Calculated properties

| crystal | space group | theory | remark | result |
|---|---|---|---|---|
| LaCo4Sb12 | Im-3 | PBE | - | total magnetic moment 0.00 μB per formula unit |
| CeCu2Si2 | #139 | rev-vdW-DF2 | in its own antiferromagnetic order | net moment per formula unit 0.00 μB |
| WFeAs4 | #14 | LDA | - | magnetic moment 0.00 μB/formula unit |
| Ni4AgBi5 | #63 | rev-vdW-DF2 | - | total magnetization 0.00 μB per formula unit |
| K4Co3FeO8 | #81 | r2SCAN+U | - | total spin moment per formula unit 1.00 μB |
| Ba2Mn3As2O2 | #119 | PBEsol | another spin order may be lower | net magnetisation per formula unit 4.22 μB |
| CoRh3 | P63/mmc | r²SCAN | - | net moment 3.85 μB/formula unit |
| VMoS4F | #1 | r2SCAN+rVV10 | the magnetic order is undecided | total spin moment 0.99 μB per formula unit |
| Cu2CoSiS4 | I-42m | r²SCAN | not the ground state | net magnetic moment 3.00 μB/formula unit |
| FePtNi3 | #44 | r²SCAN | another spin order may be lower | net magnetic moment 5.64 μB per formula unit |
| IrSi2 | #225 | r²SCAN | - | magnetic moment 0.00 μB/formula unit |
| Cs8BiTa7Si8S40 | #1 | HSEsol | - | total magnetic moment 0.00 μB/formula unit |
| fcc Fe23B6 | - | r²SCAN | - | magnetic moment per formula unit 57.40 μB |
| Co2Pd | #139 | r²SCAN | - | magnetic moment 4.19 μB/formula unit |
| LiMn6Ge6 | P6/mmm | r²SCAN | the magnetic order is undecided | total magnetic moment 14.26 μB/formula unit |
| Cu5Sn2S7 | #5 | r²SCAN | - | magnetic moment 0.00 μB per formula unit |